[LDA] Al4CoRh2Ir (R-3m): density of states within about 0.2 eV of the Fermi level = 0.401 states/eV per atom
[PBEsol] GaAl3S4Te2 (Cm): density of states within about 0.2 eV of the Fermi level = 0.050 states/eV per atom
[LDA] RuNb5 (P4/mmm), uniaxial strain ∥ [100]: +1.6%, transverse dimensions constant: density of states within about 0.2 eV of the Fermi level = 0.813 states/eV per atom
[LDA] Ti2MoAl5 (I4/mmm): density of states within about 0.2 eV of the Fermi level = 0.700 states/eV per atom
[r²SCAN] Sn2Cu5Au (I4/mmm): density of states within about 0.2 eV of the Fermi level = 0.294 states/eV per atom
[r²SCAN] RhMo (P4/mmm): density of states within about 0.2 eV of the Fermi level = 0.489 states/eV per atom, mean Fermi velocity = 7.598 10⁵ m/s
[BLYP] W2Zr3 (I4/mmm): density of states within about 0.2 eV of the Fermi level = 1.506 states/eV per atom
[PBEsol] IrLaAs2 (R-3m), (11-20) slab, d_slab = 4.1 Å: density of states within about 0.2 eV of the Fermi level = 0.810 states/eV per atom